DFT results

formula & space group & functional & result \\
\hline
V2Ni9Sn & P4/mmm & r2SCAN & ε2^inter(3 eV) 16; ε2^inter(5 eV) 6.6 \\
Sr5Al5Bi & P-6m2 & r2SCAN & ε2^inter(3 eV) 14; ε2^inter(5 eV) 4.8 \\
Sc₂Ir₂Ga₃ & C2/m, No. 12 & r2SCAN & ε2^inter(3 eV) 15; ε2^inter(5 eV) 9.4 \\
Zr₂NiAs₂ & P6₃/mmc, No. 194 & r2SCAN & ε2^inter(0.5 eV) 57; ε2^inter(0.75 eV) 45; ε2^inter(1 eV) 35; ε2^inter(1.25 eV) 29; ε2^inter(1.5 eV) 25; ε2^inter(2 eV) 22 \\
TiVSi2As2 & P4mm & r2SCAN & ε2^inter(0.5 eV) 17; ε2^inter(0.75 eV) 20; ε2^inter(1 eV) 21; ε2^inter(1.25 eV) 15; ε2^inter(1.5 eV) 16; ε2^inter(2 eV) 24 \\
Ba2PdP & P21/m & r2SCAN+rVV10 & ε2^inter(3 eV) 9.2; ε2^inter(5 eV) 6.1 \\
Sr₂Au₃Zn₄Ga & P4̄m2, No. 115 & r2SCAN & ε2^inter(0.5 eV) 82; ε2^inter(0.75 eV) 38; ε2^inter(1 eV) 36; ε2^inter(1.25 eV) 32; ε2^inter(1.5 eV) 28; ε2^inter(2 eV) 17 \\
Y₃IrPt₂Zn₃ & P6̄2m, No. 189 & r2SCAN & ε2^inter(0.5 eV) 100; ε2^inter(0.75 eV) 57; ε2^inter(1 eV) 35; ε2^inter(1.25 eV) 31; ε2^inter(1.5 eV) 26; ε2^inter(2 eV) 13 \\
CaPdSb & Pnma, No. 62 & r2SCAN & ε2^inter(0.5 eV) 28; ε2^inter(0.75 eV) 22; ε2^inter(1 eV) 13; ε2^inter(1.25 eV) 7.1; ε2^inter(1.5 eV) 5.0; ε2^inter(2 eV) 5.4 \\
ZrMn₆Ge₆ & P6/mmm, No. 191 & r2SCAN & ε2^inter(3 eV) 17; ε2^inter(5 eV) 13 \\
CuBi & Pmma, No. 51 & r2SCAN+rVV10 & ε2^inter(3 eV) 19; ε2^inter(5 eV) 7.9 \\
Hf₂FeZn & P4/mmm, No. 123 & r2SCAN & ε2^inter(0.5 eV) 43; ε2^inter(0.75 eV) 37; ε2^inter(1 eV) 28; ε2^inter(1.25 eV) 22; ε2^inter(1.5 eV) 19; ε2^inter(2 eV) 16 \\
MgPt₇Ge₂ & I4/mmm, No. 139 & r2SCAN & ε2^inter(0.5 eV) 100; ε2^inter(0.75 eV) 50; ε2^inter(1 eV) 36; ε2^inter(1.25 eV) 48; ε2^inter(1.5 eV) 35; ε2^inter(2 eV) 25 \\
Ta4Nb2C5 & C2/m & r2SCAN & ε2^inter(3 eV) 14; ε2^inter(5 eV) 11 \\
Ca2Sn3Bi3 & P-62m & r2SCAN+rVV10 & ε2^inter(0.5 eV) 20; ε2^inter(0.75 eV) 18; ε2^inter(1 eV) 19; ε2^inter(1.25 eV) 27; ε2^inter(1.5 eV) 26; ε2^inter(2 eV) 39 \\
ZrCu4Zn4 & I4/mmm & r2SCAN & ε2^inter(3 eV) 13; ε2^inter(5 eV) 8.1 \\
BaCu₂AlSe₄ & I222, No. 23 & r2SCAN+rVV10 & ε2^inter(0.5 eV) 7.3; ε2^inter(0.75 eV) 9.9; ε2^inter(1 eV) 6.0; ε2^inter(1.25 eV) 4.6; ε2^inter(1.5 eV) 2.3; ε2^inter(2 eV) 1.1 \\
TmH2 & Fm-3m & r2SCAN & ε2^inter(0.5 eV) 0.00; ε2^inter(0.75 eV) 0.00; ε2^inter(1 eV) 0.00; ε2^inter(1.25 eV) 0.00; ε2^inter(1.5 eV) 0.00; ε2^inter(2 eV) 0.00 \\
CaYMgZn & P4mm, No. 99 & r2SCAN & ε2^inter(3 eV) 9.6; ε2^inter(5 eV) 3.8 \\
Ca₂In₅Sn & Pbam, No. 55 & r2SCAN & ε2^inter(3 eV) 5.1; ε2^inter(5 eV) 5.0 \\
ZrAuAl & P-62m & r2SCAN & ε2^inter(0.5 eV) 39; ε2^inter(0.75 eV) 33; ε2^inter(1 eV) 32; ε2^inter(1.25 eV) 40; ε2^inter(1.5 eV) 26; ε2^inter(2 eV) 23 \\
Mg₆Pt & Cmcm, No. 63 & r2SCAN & ε2^inter(3 eV) 5.3; ε2^inter(5 eV) 2.3 \\
BaPt₂Ge₂ & Cmcm, No. 63 & r2SCAN & ε2^inter(3 eV) 11; ε2^inter(5 eV) 6.0 \\
CaPt₂GaGe & P4/nmm, No. 129 & r2SCAN & ε2^inter(0.5 eV) 84; ε2^inter(0.75 eV) 49; ε2^inter(1 eV) 33; ε2^inter(1.25 eV) 22; ε2^inter(1.5 eV) 18; ε2^inter(2 eV) 11 \\
Sr₂Pd₅Cu₅ & Pmmm, No. 47 & r2SCAN & ε2^inter(0.5 eV) 10; ε2^inter(0.75 eV) 19; ε2^inter(1 eV) 22; ε2^inter(1.25 eV) 26; ε2^inter(1.5 eV) 26; ε2^inter(2 eV) 23 \\
Au6ZnBi & P4/mmm & r2SCAN & ε2^inter(3 eV) 7.8; ε2^inter(5 eV) 5.5 \\
Fe₂Zn & I4₁/amd, No. 141 & r2SCAN & ε2^inter(3 eV) 11; ε2^inter(5 eV) 6.3 \\
Sc₂Hf₃TiN₆ & C2/m, No. 12 & r2SCAN & ε2^inter(0.5 eV) 83; ε2^inter(0.75 eV) 56; ε2^inter(1 eV) 19; ε2^inter(1.25 eV) 8.6; ε2^inter(1.5 eV) 4.8; ε2^inter(2 eV) 2.2 \\
Mg₂Cu₃Ga₄ & Fmmm, No. 69 & r2SCAN & ε2^inter(3 eV) 14; ε2^inter(5 eV) 4.6 \\
Nb₂Rh₆B & Fm3̄m, No. 225 & r2SCAN & ε2^inter(0.5 eV) 56; ε2^inter(0.75 eV) 52; ε2^inter(1 eV) 36; ε2^inter(1.25 eV) 25; ε2^inter(1.5 eV) 26; ε2^inter(2 eV) 40 \\
CsAmSe₂ & R3̄m, No. 166 & r2SCAN+rVV10 & ε2^inter(0.75 eV) 2.8; ε2^inter(1.25 eV) 0.54; ε2^inter(2 eV) 2.3 \\
Sr₂MgSn₂ & C2/m, No. 12 & r2SCAN & ε2^inter(0.5 eV) 8.5; ε2^inter(0.75 eV) 8.8; ε2^inter(1 eV) 8.9; ε2^inter(1.25 eV) 13; ε2^inter(1.5 eV) 17; ε2^inter(2 eV) 20 \\